DFT results

Compound & Functional & Elastic constant C$_{11}$ [GPa] & Elastic constant C$_{12}$ [GPa] & Elastic constant C$_{44}$ [GPa] & experiment \\
\hline
zinc-blende AlSb & r²SCAN+rVV10 & 87.2 & 42.4 & 41.2 & C11 88 GPa, C12 44.27 GPa (single crystal, 300 K), C44 41.6 GPa (cubic ZnS structure) \\